Simulation summary

## LaAuGe (P63/mmc)
DFT (r2SCAN) results
C11: 175 GPa
C12: 70.8 GPa
C13: 55.1 GPa
C33: 107 GPa
C44: 38.4 GPa

## (GaxRh1−x)2Se3 (x = 0.9585) (No. 9), configurationally random alloy
DFT (r2SCAN) results
cell volume per atom: 25.1 Å³ per atom

## K2Ti2O5 (C2/m)
DFT (r2SCAN) results
remark: without LO-TO splitting
maximum zone-center phonon frequency (no LO-TO splitting): 908 cm⁻¹

## TaBS (R-3m)
r2SCAN+rVV10 results
per-atom electron population of the occupied Ta(5d) states: 3.9
per-atom electron population of the occupied B(2p) states: 2.5
per-atom electron population of the occupied S(3p) states: 4.3
centroid of the occupied S 3p PDOS (E_F = 0): -3.78 eV